Calculated properties

- ordered CdS0.5Se0.5 [#156], (11-20) face, 6.4 Å film: PBE nearest-neighbor distance averaged over all atoms 2.538 Å, film thickness measured between the outermost atomic centers 4.716 Å, shortest nearest-neighbor distance 2.472 Å
- Ga1 N4 Y3 [#115]: LDA volume 15.7 Å³ per atom
- H1 Mo1 Nb1 O6 [#7]: r2SCAN decomposition energy (negative if stable) 11 meV atom⁻¹
- SiGe [Pmm2], (010) surface, 5.9 Å film, hydrogen-capped: PBE conduction band minimum below the vacuum level 3.20 eV